According to r2SCAN, KLuMg6S8 (space group P-3m1) has a total magnetic moment of 0.00 μB per formula unit.
According to r2SCAN, WPN3 (space group C2/c) has a total spin moment of 0.00 μB per formula unit.
At the r2SCAN level, ThCoNi4 (space group P-6m2) shows a magnetic moment of 2.36 μB per formula unit.
According to r²SCAN+U, (NH4)3Cu4F11 (space group C2) has a net moment of 0.00 μB per formula unit.
At the r2SCAN level, Mo3Au2Si6 (space group I4/mmm) shows a magnetic moment per formula unit of 0.00 μB.
According to r2SCAN, AgInS2 (space group R-3m) has a total spin moment of 0.00 μB per formula unit.
According to r2SCAN, MgZnSi2P4 (space group I-4) has a total spin moment per formula unit of 0.00 μB.
At the r²SCAN+rVV10 level, Zr3O (space group R-3c) shows a total magnetic moment per formula unit of 0.00 μB.
According to r2SCAN, Tl2HgSnTe4 (space group I-42m) has a magnetic moment of 0.00 μB/formula unit.
At the r²SCAN+rVV10 level, NaBi3Se5 (space group C2/m) shows a magnetic moment of 0.00 μB/formula unit.
According to r²SCAN+U+rVV10, VO(SO4) (space group Cc) (remark: the magnetic order is undecided) has a net magnetic moment per formula unit of 1.00 μB.
At the r2SCAN level, Cd2GeAs4 (space group Pnma) shows a net magnetic moment of 0.00 μB per formula unit.